{"compound": "CsVBr6", "space_group": "C2/m", "method": "PET-OMat-S (machine-learned potential)", "cell volume V (16 atoms) [Å³]": 619.7}
{"compound": "Sn4As3", "space_group": "R-3m", "method": "r2SCAN meta-GGA", "volume of the conventional unit cell (hexagonal axes) [Å³]": 533.4, "number of formula units Z": 3, "volume per atom [Å³]": 25.40}
{"compound": "CaNbO4", "space_group": "P21/c", "method": "HSEsol", "cell volume V [Å³]": 293.0, "number of atoms in the cell": 24}
{"compound": "GaIn2P3", "space_group": "Imm2", "method": "DFT-LDA", "unit-cell volume [Å³]": 276.7, "number of formula units Z": 2, "volume per atom [Å³]": 23.06}
{"compound": "Sr15B4N14", "space_group": "P4", "method": "r2SCAN meta-GGA", "unit cell volume [Å³]": 613.8, "number of formula units Z": 1}
{"compound": "lead carbodiimide (PbCN2)", "space_group": "P63/mmc", "method": "mBEEF", "unit cell volume [Å³]": 141.3, "number of formula units Z": 2, "volume per atom [Å³]": 17.66}
{"compound": "Hf3B2", "space_group": "P4/mbm", "method": "MS1", "conventional cell volume (Z = 2) [Å³]": 143.0, "volume per atom [Å³]": 14.30}
{"compound": "K2ZnSnSe4", "space_group": "I-42m", "method": "AM05", "unit cell volume [Å³]": 431.8, "number of formula units Z": 2, "volume per atom [Å³]": 26.99}
{"compound": "USSe", "space_group": "Pnma", "method": "r2SCAN meta-GGA", "conventional cell volume (Z = 4) [Å³]": 267.6, "volume per atom [Å³]": 22.30}
{"compound": "Sr3Ga2O6", "space_group": "P21", "method": "r2SCAN meta-GGA", "cell volume [Å³]": 355.3, "number of atoms in the cell": 22}
{"compound": "Fe7MoP8Se8", "space_group": "P1", "method": "r2SCAN meta-GGA", "unit-cell volume [Å³]": 363.1, "number of formula units Z": 1}
{"compound": "Ge", "space_group": "Ia-3", "method": "DFT (PBE)", "unit cell volume [Å³]": 357.2, "number of atoms in the cell": 16, "volume per atom [Å³]": 22.32}